Simulation summary

rhombohedral MgSn3C4N8 (space group R-3m, #166) by LDA => unit-cell volume (hexagonal axes) 674.1 Å³, number of atoms in the cell 48
D022 titanium trialuminide by LDA => volume of the conventional unit cell (Z = 2) 121.7 Å³
tetragonal SrFeCoP2 (space group I-4m2, #119) by r²SCAN => unit cell volume (Z = 2) 163.2 Å³, volume per atom 16.32 Å³
orthorhombic GaAsSe3 (space group Cmc2_1, #36) by r2SCAN+rVV10 => unit cell volume 491.0 Å³, number of atoms in the cell 20, volume per atom 24.55 Å³
tetragonal yttrium oxybromide (space group P4/nmm, #129) by optB86b-vdW => volume of the unit cell (Z = 2) 119.3 Å³
orthorhombic Ag2GeS3 (space group Cmc2_1, #36) by HSE => volume of the unit cell 542.9 Å³, number of formula units Z 4
monoclinic vanadium dioxide (space group C2/m, #12) by r²SCAN => cell volume V (Z = 6) 184.3 Å³
trigonal SnSi3 (space group P3m1, #156) by HISS+SOC => cell volume (12 atoms) 277.5 Å³, volume per atom 23.12 Å³
TaRhAu2 (space group P4/mmm) by TM => volume of the conventional unit cell 64.75 Å³, number of formula units Z 1
MnCoPtGa (space group F-43m) by r²SCAN => volume of the unit cell 213.9 Å³, number of formula units Z 4
cubic Y2CuAu (space group Fm-3m, #225) by CHGNet 0.3.0 (machine-learned potential) => cell volume V (16 atoms) 359.2 Å³
monoclinic Cu2MnO4 (space group P2_1, #4) by r²SCAN => volume of the conventional unit cell 135.7 Å³, number of formula units Z 2